Simulation summary

TaW2B (space group Pmmn); r2SCAN, harmonic; vibrational entropy at 298 K by r2SCAN: 101.2 J/(mol K); highest phonon at Γ without the LO shift by r2SCAN: 624 cm⁻¹; most imaginary phonon (negative, or 0 if there is none) by r2SCAN: 0 cm⁻¹; lowest optical phonon at Γ (negative if imaginary) by r2SCAN: 49 cm⁻¹; mean phonon frequency by r2SCAN: 273 cm⁻¹; zero-point energy by r2SCAN: 50.7 meV per atom
LaAgOS (space group P4/nmm); DFT-PBEsol; lowest optical phonon at the zone centre (negative if imaginary): 41.40 cm⁻¹; mean linear thermal expansion coefficient at 300 K: 16.10 10⁻⁶/K; mean Grüneisen parameter at 300 K: 1.880; heat capacity at constant pressure at 300 K: 93.08 J/(mol K); entropy at 298.15 K: 131.64 J/(mol K)